Task: estimate the DFT (r2SCAN) result for L12 Ag$_{3}$In.
Answer: unit cell volume (4 atoms) 73.59 Å³ and volume per atom 18.40 Å³

Task: estimate the r²SCAN+rVV10 result for Rb2TeSe4 (Cmcm).
Answer: unit cell volume (Z = 4) 889.0 Å³

Q: What does PET-OMAD-S (machine-learned potential) give for Cs$_{2}$CaSe$_{2}$ (Ibam)?
A: The unit cell volume (20 atoms) is 810.2 Å³.

Task: estimate the rVV10 result for LiYCl$_{4}$ (C2/m).
Answer: unit cell volume (Z = 2) 298.2 Å³ and volume per atom 24.85 Å³

Task: estimate the DFT (LDA) result for ZrTaC$_{2}$ (P4/mmm).
Answer: unit cell volume (Z = 1) 45.88 Å³ and volume per atom 11.47 Å³

Task: estimate the SevenNet-l3i5 (machine-learned potential) result for TiCoIr (Imma).
Answer: unit cell volume (Z = 4) 168.9 Å³

Q: What does DFT (PBE) give for alpha-LiGaO$_{2}$?
A: The unit cell volume (hexagonal axes, 12 atoms) is 111.6 Å³.

Task: estimate the DFT (r2SCAN) result for Li$_{3}$NbO$_{4}$ (I4/mmm).
Answer: unit cell volume 142.6 Å³ and number of atoms in the cell 16

Q: What does DFT (PBEsol) give for Cu$_{3}$Au$_{5}$In (Imm2)?
A: The unit cell volume is 282.0 Å³ and the number of formula units Z is 2.

Task: estimate the DFT (r2SCAN) result for TcFe$_{5}$ (P-3m1).
Answer: unit cell volume 73.38 Å³, number of atoms in the cell 6 and volume per atom 12.23 Å³

Task: estimate the PET-OMat-S (machine-learned potential) result for GaAl$_{2}$AsBi$_{2}$ (P3m1).
Answer: unit cell volume (12 atoms) 362.2 Å³

Task: estimate the DFT (r2SCAN) result for B1 CdS.
Answer: unit cell volume (8 atoms) 163.0 Å³

Task: estimate the DFT (PBEsol) result for HfTaV$_{2}$O$_{6}$ (R3).
Answer: unit cell volume (hexagonal axes, 30 atoms) 326.0 Å³

Task: estimate the r²SCAN+rVV10 result for BaPbSn (P-3m1).
Answer: unit cell volume (Z = 2) 217.5 Å³

Task: estimate the DFT (r2SCAN) result for LiSiBO$_{4}$ (I-4).
Answer: unit cell volume 131.2 Å³ and number of atoms in the cell 14

Q: What does SevenNet-l3i5 (machine-learned potential) give for Zn$_{2}$Pb$_{5}$S$_{5}$Se$_{2}$ (Cm)?
A: The unit cell volume (28 atoms) is 775.5 Å³ and the volume per atom is 27.70 Å³.